Calculated properties

rhombohedral NbZrN3 (R3c)
functional: AFQMC on cohesion (with the RPA's size correction)
AFQMC atomization energy per atom: 6.90 eV atom⁻¹
fraction of the cohesive energy due to electron correlation: 47 %